DFT results

formula, symmetry, theory, remark, volume scaling exponent of the magnetic moment, K [GPa]
GdReB4, Pbam, r2SCAN, -, 0.05, 233
Y₂ScCBi, No. 123, r2SCAN, -, 5.92, 83.7
Ca₂Ni₄RhSb₃, No. 115, r2SCAN, -, 9.96, 96.8
ZnNi₂WO₆, No. 146, r2SCAN+U, -, 0.06, 120
Ca₃Co₃N₅, No. 2, r2SCAN, -, 1.23, 115
Eu2O2Br, C2/m, r2SCAN, -, 0.02, 55.1
La₅Ti₂O₁₂, No. 12, r2SCAN, -, 0.36, 138
Cr₂CAs, No. 166, r2SCAN, -, 1.00, 166
Yb3InC, Pm-3m, r2SCAN, -, -0.88, 60.8
MnCu₅Ge₂, No. 123, r2SCAN, -, 0.62, 128
NdCo₃P₂, No. 59, r2SCAN, 4f moments left out, 2.63, 162
Zr₂Co₃Ga₄, No. 69, r2SCAN, -, 7.13, 128
Y₅InGa₂, No. 140, r2SCAN, -, 0.74, 60.2
Ti2VPt, Ama2, r2SCAN, -, 5.04, 170
YMn8Fe4, Cm, r2SCAN, -, 1.04, 81.0
Mg4VPd15, P4/mmm, r2SCAN, -, 1.85, 150
TiCoNiZn, No. 216, r2SCAN, -, 1.41, 170
Ba₄FeOs₂O₁₂, No. 166, r2SCAN, -, 0.19, 115
YCoNiGe₂, No. 119, r2SCAN, -, 1.15, 125
La₂CoPt, No. 38, r2SCAN, -, 2.09, 62.5